| formula | space group | method | result |
|---|---|---|---|
| C13H11NO3S | P-1 | r²SCAN+rVV10 | effective hole mass along a direction 17 degrees from the crystallographic b axis 3.9 m₀; valence-band hole effective mass at an angle of 25° to a 5.0 m₀; hole effective mass at 21° from the c* axis 7.9 m₀ |
| LaZn3As3 | P6_3/m | r²SCAN+rVV10 | in-plane (ab) hole effective mass 0.57 m₀; hole effective mass along [001] 0.13 m₀ |
| PbPa2NpO8 | I-4m2 | r²SCAN | in-plane (ab) hole effective mass 0.99 m₀ |
| NaInGe2O6 | C2/c | r²SCAN | effective mass of holes in the [10−1] direction 1.9 m₀; hole mass along the b-axis 7.2 m₀; hole effective mass at 24° from the c* axis 9.0 m₀ |
| C13H13AgN2O2S | P-1 | r²SCAN+rVV10 | effective mass of holes in the a direction 0.73 m₀ |
| K2LiUTe4 | P2/m | r²SCAN+rVV10 | valence-band hole effective mass at an angle of 8° to a 1.4 m₀; hole effective mass at 8° from the c* axis 4.3 m₀; hole mass along the b-axis 4.6 m₀ |
| Sn3B3O7F | Pna2_1 | r²SCAN | hole mass along the b-axis 2.1 m₀; hole effective mass along [001] 2.3 m₀; effective mass of holes in the a direction 4.2 m₀ |
| NaCrGe2Cl8 | P-1 | r²SCAN+U+rVV10 | effective mass of holes at an angle of 22° to [1−11] 1.9 m₀; effective mass of holes at an angle of 21° to [10−1] 2.7 m₀; effective mass of holes at an angle of 11° to [111] 7.1 m₀ |